Calculated properties

compound; symmetry; method; result
NaYF4; No. 123; DFT (r2SCAN); cell volume V (Z = 1) 78.42 Å³
MoSeTe; No. 11; PBE+D3(BJ); "cell volume V (12 atoms) 268.0 Å³; volume per atom 22.33 Å³"
MnAlSi; No. 62; DFT (r2SCAN); "cell volume V 142.1 Å³; number of atoms in the cell 12; volume per atom 11.84 Å³"
La3YBiSb3; Amm2; GAM; "cell volume V 572.2 Å³; number of formula units Z 2"
Ta5W4Ru; No. 123; SevenNet-l3i5 (machine-learned potential); cell volume V (Z = 1) 168.4 Å³
Pr3LaCo8P8; P4/mmm; DFT (PBE); cell volume V (20 atoms) 313.8 Å³
CoGa3; No. 136; PBE0; "cell volume V 243.2 Å³; number of formula units Z 4"
Cs3Sr2H7; No. 139; HSEsol; cell volume V (Z = 2) 574.6 Å³
GeSe; No. 87; optPBE-vdW; "cell volume V (16 atoms) 480.2 Å³; volume per atom 30.01 Å³"
CaAlSi; No. 187; DFT (r2SCAN); cell volume V (9 atoms) 200.4 Å³
MoW3; No. 71; DFT (PBEsol); "cell volume V 124.8 Å³; number of formula units Z 2"
Al2TaNbO8; No. 8; MACE-MPA-0+D3(BJ) (machine-learned potential); "cell volume V 289.3 Å³; number of formula units Z 2; volume per atom 12.06 Å³"
Y2Cr3Al; No. 166; DFT (PBEsol); "cell volume V (hexagonal axes) 303.4 Å³; number of atoms in the cell 18"
Ca2PCl; No. 166; DFT (PBEsol); cell volume V (hexagonal axes, 12 atoms) 295.6 Å³
Ba4PN; P2/m; r2SCAN+rVV10; "cell volume V 252.0 Å³; number of atoms in the cell 6; volume per atom 42.00 Å³"
Zn5SeTe4; No. 119; DFT (r2SCAN); "cell volume V 546.6 Å³; number of formula units Z 2; volume per atom 27.33 Å³"